With hybrid DFT (HSE06), we obtain for HfZr2N4 (space group Cmcm, orthorhombic) a formation energy of -1.65 eV/atom.

Calculations on ZnMoO4 (space group C2/m) with hybrid DFT (HSE06) yield a formation energy of -1.82 eV/atom. Experiment gives ZnMoO4 (P-1) a formation enthalpy of -1139.7 kJ/mol.

With r2SCAN+rVV10, we obtain for PbLaInTe3 (space group Imm2, orthorhombic) a formation energy of -0.97 eV/atom.

Calculations on ScTi4B6C2 (space group R-3m, rhombohedral) with DFT (r2SCAN) yield a formation energy of -1.02 eV/atom.

Calculations on Y3Ru2Ga (space group P4/mmm, tetragonal) with DFT (r2SCAN) yield a formation energy of -0.46 eV/atom.

With r2SCAN+rVV10, we obtain for C15H14N2O2 (space group P-1) a formation energy of -0.10 eV/atom.

Calculations on ZrAgB (space group R3m) with DFT (r2SCAN) yield a formation energy of -0.49 eV/atom.

Calculations on YAg5Sb (space group P4/mmm, tetragonal) with DFT (r2SCAN) yield a formation energy of 0.02 eV/atom.